Task: estimate the DFT (r2SCAN) result for Cu2Ga2Te3S (C2).
Answer: cell volume (16 atoms) 398.6 Å³

Q: What does r2SCAN+D3(BJ) give for Nb4N3 (Cmmm)?
A: The unit cell volume is 164.6 Å³ and the number of formula units Z is 2.

Q: What does DFT (r2SCAN) give for ZrNi2P2 (I4/mmm)?
A: The conventional cell volume (Z = 2) is 129.0 Å³ and the volume per atom is 12.90 Å³.

Task: estimate the DFT (PBE) result for HoAl3 (R-3m).
Answer: cell volume (hexagonal axes) 694.4 Å³, number of atoms in the cell 36 and volume per atom 19.29 Å³